Calculated properties

According to HSE06, $\mathrm{Cl_{Se}}$ in Fe1 Rb1 Se2 (C2/c) (1 in 16) has a ΔE$_{sub}$ of -0.9 eV.
According to r2SCAN, $\mathrm{Nb_{Hf}}$ in a sheet of Br1 H1 Hf1 S1 (1 in 9) (remark: doubtful) has an electron work function of 5.3 eV.
According to r2SCAN with spin–orbit coupling, holes in SbAsSe3 (P21/m) (remark: The undoped crystal's own electrons and holes change the coefficient by 10 μV/K or more up to 10¹⁹ per cm³ at 600 K and up to 10²⁰ at 900 K, and the second set's often at heavier doping and lower temperature too. Those values, of which some even have their sign reversed, hang on the gap, and on giving electrons and holes the same relaxation time. r2SCAN usually makes a gap too narrow. HSE06 gives these bands a gap of 0.54 eV) has a S (600 K, doping 1e+18 cm⁻³) of -9 uV/K, a S (600 K, doping 1e+19 cm⁻³) of 308 uV/K, a S (600 K, doping 1e+20 cm⁻³) of 274 uV/K and a S (600 K, doping 1e+21 cm⁻³) of 98 uV/K.
According to r2SCAN, Co1 Ir1 (P$\bar{3}$m1) has a theoretical energy band gap of 0.0 eV.
According to r2SCAN, Hg1 Mg1 S2 (Pna2$_1$) has a band gap pressure coefficient of 50.4 meV/GPa, a theoretical hydrostatic deformation potential of the gap (dE_g/dlnV) of -2.96 eV, a theoretical volume deformation potential of the minimum direct band gap of -2.96 eV and an incompressibility K of 58.8 GPa.
At the PBEsol level, a (010) film of CaAgGe2 (about 8 Å thick (on the ordered crystal's own axes), with Au for the outermost Ag) shows an average DOS within approximately ±0.2 eV of the Fermi level of 0.452 states/eV per atom.
According to r2SCAN+rVV10, InGaAs$_2$(112) (P$\bar{4}$m2) [zincblende (110)] grown on CsPbBr$_3$(110) (Pm$\bar{3}$m) has an ideal work of separation (W$_{sep}$) of 0.44 J m⁻², a minimum distance across the interface d$_{min}$ of 2.72 Å and a potential step due to the interface dipole of 0.23 eV.
At the HSE06 level, Ca1 Ir1 O6 Pd1 (P$\bar{3}$1c) shows a theoretical energy band gap of 1.9 eV.
According to r2SCAN+rVV10, Cd5 S1 Se4 (P3m1) has a K$_0$ of 55 GPa.
According to r2SCAN, Mg2GeO4 (Imma) has a density of 4.26 g cm⁻³, an E$_{compound}$ − E$_{competing}$ phases of 52 meV per atom and an energy of cohesion of 5.18 eV per atom. Experiment gives Mg2GeO4 (olivine, Pnma) a density of 4.04 g/cm³.
According to r2SCAN with spin–orbit coupling, holes in BiGaO3 (Pcca) has a S (300 K, doping 1e+18 cm⁻³) of 615 uV/K, a S (300 K, doping 1e+19 cm⁻³) of 418 uV/K, a S (300 K, doping 1e+20 cm⁻³) of 232 uV/K and a S (300 K, doping 1e+21 cm⁻³) of 93 uV/K.
At the r2SCAN+rVV10 level, CuTiSbS4 (C2/m) shows a theoretical direct band gap of 0.71 eV.
At the PBEsol level, BeAg2SiS4 (C2) (I-4 order) shows a theoretical energy band gap of 2.2 eV.
According to PET-OMAD-S (machine-learned potential), Al2 Hf3 Zr1 (P$\bar{3}$m1) has a volume per atom of 20 Å^3/atom.
According to r2SCAN, SnSi2O6 (C2/c) has a specific heat at constant volume at 298 K of 0.527 kJ/(kg K).
According to r2SCAN+rVV10, Au2 Bi1 La1 (P6$_3$/mmc) has a ΔH$_f$ of -0.8 eV per atom.